DFT results

Calculations on orthorhombic H₅Rb₇Se (Cmcm) with r²SCAN + SOC yield a valence spin splitting of 0.00 meV, a valence spin splitting coefficient α of 0.00 eV Å, a conduction spin splitting of 0.00 meV and a conduction spin splitting coefficient α of 0.00 eV Å.